{"formula": "Rh5AgSn2", "sg": "I41/amd", "xc": "DFT-r2SCAN", "net magnetic moment [μB per atom]": 0.0}
{"formula": "Zr2Co3Al", "sg": "P63/mmc", "xc": "DFT-r2SCAN", "unscreened plasma energy of free electrons [eV]": 2.91, "lowest plasmon [eV]": 17.28, "plasmonic quality −ε1/ε2 at 633 nm": 0.08, "sunlight absorbed by an opaque piece [%]": 38, "daylight through a 10 nm film [%]": 16, "mean interband ε2 from 800 to 2500 nm": 50}
{"formula": "AgGe2In3La3", "sg": "No. 189", "xc": "DFT-r2SCAN", "mean interband ε2 from 800 to 2500 nm": 39}
{"formula": "InGaP2 (110) with a Cd overlayer", "xc": "r2SCAN with HSE06 band edges", "remark": "this method failed a lab check: a barrier's change between two contacts on one III–V crystal; this method failed a lab check: a barrier's change between two nitrides or other such compounds on Si or Ge", "electron barrier [eV]": 1.01, "hole barrier [eV]": 0.720}
{"formula": "NOS2Y3", "sg": "No. 12", "xc": "DFT-HSE06", "theoretical band gap [eV]": 3.2}
{"formula": "C12H23PSe", "sg": "No. 2", "xc": "r2SCAN+rVV10", "mean electron effective mass [electron masses]": 2.00}
{"formula": "CoF6Zn2", "sg": "No. 146", "xc": "r2SCAN+U", "nearest neighbours (Zn–F) [Å]": 1.99, "nearest neighbours (Co–F) [Å]": 2.00}
{"formula": "AlLaPt4Sc2", "sg": "No. 166", "xc": "DFT-r2SCAN", "states at the Fermi level [per eV per atom]": 0.75}
{"formula": "Cs2CaPu3O12", "sg": "P-1", "xc": "r2SCAN+U", "quadrupole coupling size (Ca) [MHz]": 1.22, "highest NQR line (Ca) [MHz]": 0.241}
{"formula": "AsPSiZn", "sg": "No. 24", "xc": "DFT-r2SCAN", "mean static permittivity": 11.9, "mean polar phonon [meV]": 44, "mean phonon [meV]": 31}
{"formula": "Br5Cs6Hg", "sg": "No. 12", "xc": "r2SCAN+rVV10", "hole mass (along a) [m_e]": 5.2, "hole mass (along b) [m_e]": 30}
{"formula": "C10H8CdN6S2", "sg": "No. 64", "case": "C monovacancy, Wyckoff 16g, x = 0.17, y = 0.17, z = 0.15, equilibrium with the decomposition phases", "xc": "r2SCAN+rVV10 with HSE06 band edges", "remark": "further charges may be stable; Its formation energy is below zero at every Fermi level, so either the crystal takes up this defect in bulk, or a competing phase that would limit it isn't listed", "formation energy with Fermi level at valence band top (charge 0) [eV]": -0.33}
{"formula": "Ba2LaNbO6", "sg": "No. 14", "xc": "DFT-r2SCAN", "nearest neighbours (Nb–O) [Å]": 2.00, "nearest neighbours (La–O) [Å]": 2.39, "nearest neighbours (Ba–O) [Å]": 2.70}
{"formula": "Bi2O2S3Sr2", "sg": "No. 12", "case": "Bi monovacancy", "xc": "r2SCAN with HSE06 band edges", "remark": "further charges may be stable", "transition level above valence band (+3/+1) [eV]": 0.39, "transition level below conduction band (+3/+1) [eV]": 1.69, "transition level above valence band (+1/-2) [eV]": 0.80, "transition level below conduction band (+1/-2) [eV]": 1.28, "transition level above valence band (-2/-3) [eV]": 0.94, "transition level below conduction band (-2/-3) [eV]": 1.14}
{"formula": "H6MgSr2", "sg": "No. 164", "xc": "DFT-HSE06", "volume [Å³ per atom]": 12}
{"formula": "cubic Br6Cs2Sn", "xc": "r2SCAN+rVV10", "density [g/cm³]": 4.58, "energy above competing phases [meV/atom]": -88, "cohesive energy [eV/atom]": 3.01}
{"formula": "Co2Pd5Pt", "sg": "No. 139", "xc": "DFT-PBEsol", "bulk modulus [GPa]": 215}
{"formula": "Br8Cd2PdRb2", "sg": "No. 12", "xc": "r2SCAN+rVV10", "distance to the next valence band [eV]": 0.10}
{"formula": "InS3Y", "sg": "No. 11", "case": "holes", "xc": "r2SCAN + spin-orbit coupling", "Seebeck coefficient at 900 K (doping 1e+18 per cm³) [μV/K]": 760, "Seebeck coefficient at 900 K (doping 1e+19 per cm³) [μV/K]": 562, "Seebeck coefficient at 900 K (doping 1e+20 per cm³) [μV/K]": 365, "Seebeck coefficient at 900 K (doping 1e+21 per cm³) [μV/K]": 183}
{"formula": "AuLaPdSn2", "sg": "No. 119", "xc": "DFT-r2SCAN", "electrons per atom (filled shells, Au 5d)": 9.6, "band centre from the Fermi level (filled shells, Au 5d) [eV]": -5.16, "electrons per atom (filled shells, Sn 5s)": 1.4, "band centre from the Fermi level (filled shells, Sn 5s) [eV]": -7.89, "electrons per atom (filled shells, Sn 5p)": 2.9, "band centre from the Fermi level (filled shells, Sn 5p) [eV]": -3.10}
{"formula": "K5Pr4Si4O16F", "sg": "I-4", "case": "at 300 K", "xc": "DFT-r2SCAN", "median free path (heat carriers) [nm]": 30, "median speed (heat carriers) [km/s]": 2.9, "median lifetime (heat carriers) [ps]": 6.7}
{"formula": "MgO2", "sg": "Pa-3", "case": "-1.5% uniaxial strain along [001]", "xc": "WC", "energy relative to the unstrained cell [meV/atom]": 1.452, "uniaxial stress, positive in tension [GPa]": -3.237}
{"formula": "Ge2SiAs", "sg": "R-3m", "xc": "r2SCAN+D4", "density [g/cm³]": 4.59, "energy above competing phases [meV/atom]": 59}
{"formula": "CCaCo2P", "sg": "No. 63", "xc": "DFT-r2SCAN", "permittivity at 633 nm (ε1)": 6.0, "permittivity at 633 nm (ε2)": 20}